First-principles data

Crystal; Space group; Functional; Result
monoclinic (C₂H₈N)₂(Br₂)Br₂; C2/m, No. 12; r²SCAN+D4; calculated smallest direct gap 2.53 eV
rhombohedral InSbCl₆; R3, No. 146; HSE; calculated smallest direct gap 4.20 eV
rhombohedral SnHg₂Cl₆; R3m, No. 160; r²SCAN; calculated smallest direct gap 1.53 eV
orthorhombic PbBaBr₃Cl; Pmc2₁, No. 26; r²SCAN; calculated smallest direct gap 3.66 eV
Sc3IF8; P4/mmm; HSE; calculated smallest direct gap 3.44 eV
CsPb2I2Cl3; C2/c; GGA-PBE; calculated smallest direct gap 2.92 eV
RbTl4Br2Cl3; Immm; HSEsol; "calculated smallest direct gap 3.17 eV; crystallographic density D_x 5.69 g/cc; decomposition energy (negative if stable) 2 meV/atom"
rhombohedral ordered Rb₀.₅K₀.₅I; R-3m, No. 166; HSE; calculated smallest direct gap 4.96 eV